DFT results

r²SCAN+U+rVV10 predicts that monoclinic ZnMnCl4 (#10) has a formation energy of -1.48 eV atom⁻¹. HSE06 predicts that a (110)-oriented slab of ZrAuGa (≈13 Å thick, Ga → In substitution at the outermost Ga sites) (remark: doubtful: this k-mesh is coarse for a metal) has a vacuum work function of 4.02 eV. r2SCAN gives hexagonal MoCrGaC (#187) an abs(C_Q) for Cr of 7.24 MHz, a highest nuclear quadrupole resonance frequency of chromium of 3.62 MHz, a V_zz(C) of 0.07 ×10²¹ V/m² and a (V_xx − V_yy)/V_zz at the C site of 0.00. r²SCAN+rVV10 predicts that 1T-platinum disulphide (#164) has a temperature derivative of thermal pressure in the a direction at 300 K of 1.4 MPa/K, a thermal pressure coefficient along the b axis at 300 K of 1.4 MPa/K and a thermal pressure coefficient along the c axis at 300 K of 0.77 MPa/K.